DFT results

Q: What does r2SCAN+U give for gillespite (BaFeSi4O10) (remark: the magnetic order is undecided)?
A: The maximum local magnetic moment is 3.45 μ_B, the saturation magnetization is 0.20 T and the energy advantage of parallel spin alignment over the best alternative arrangement is 0.0 meV per magnetic atom.

Task: estimate the DFT (r2SCAN) result for TaFeB (P-62m).
Answer: maximum local magnetic moment 1.64 μ_B, saturation magnetization 0.12 T, spin polarization ratio at the Fermi energy (absolute value) 28 % and energy advantage of parallel spin alignment over the best alternative arrangement -107 meV per magnetic atom

Q: What does r2SCAN+rVV10 give for Mn2HTeBr (C2, #5)?
A: The maximum local magnetic moment is 3.54 μ_B, the saturation magnetization is 0.00 T and the energy advantage of parallel spin alignment over the best alternative arrangement is -99 meV per magnetic atom.

Q: What does r2SCAN+rVV10 give for Pr3UN4 (P2/c) (remark: 4f moments left out)?
A: The maximum local magnetic moment is 0.90 μ_B, the saturation magnetization is 0.00 T, the spin polarization ratio at the Fermi energy (absolute value) is 0.00 % and the energy advantage of parallel spin alignment over the best alternative arrangement is -27 meV per magnetic atom.